Formula	Space group	Functional	Remark	Result
cubic Ti<sub>2</sub>MnOs	Fm-3m, no. 225	DFT (PBE)	-	magnetic moment 0.58 μB/formula unit
monoclinic Cd<sub>3</sub>InCr<sub>8</sub>AsS<sub>15</sub>	Pm, no. 6	DFT (r2SCAN)	-	net magnetic moment 24.00 μB/formula unit
monoclinic Hg<sub>2</sub>SbF<sub>7</sub>	C2/m, no. 12	r2SCAN+D4	-	net moment 0.00 μB/formula unit
tetragonal Hf<sub>6</sub>CoIn	P4mm, no. 99	DFT (r2SCAN)	-	net magnetisation 0.89 μB per formula unit
rhombohedral Pd<sub>2</sub>Cu<sub>3</sub>Ni<sub>2</sub>	R3m, no. 160	DFT (r2SCAN)	another spin order may be lower	net moment per formula unit 1.47 μB
monoclinic CrVO<sub>2</sub>(OH)<sub>2</sub>	P2<sub>1</sub>/c, no. 14	r2SCAN+rVV10	-	net moment per formula unit 1.00 μB
monoclinic C<sub>5</sub>H<sub>3</sub>ClCuN<sub>2</sub>O<sub>2</sub>	Pc, no. 7	r2SCAN+rVV10	-	magnetic moment per formula unit 0.00 μB
rhombohedral KBaFe<sub>2</sub>O<sub>6</sub>	R-3m, no. 166	r2SCAN+U	-	magnetic moment per formula unit 4.0 μB